Q: What does r2SCAN meta-GGA give for Hg3AsS4Br (P63mc)?
A: The centre of gravity of the occupied S 3p states with respect to the top of the valence band is -2.44 eV, the bromine 4p occupation number per atom is 5.7 and the centre of gravity of the occupied Br 4p states with respect to the top of the valence band is -1.53 eV.